Simulation summary

monoclinic RuRhSb$_2$ (P2$_1$/c, monoclinic), element: Sb by r2SCAN, harmonic → root-mean-square displacement of Sb along one axis at 298 K by r2SCAN 0.064 Å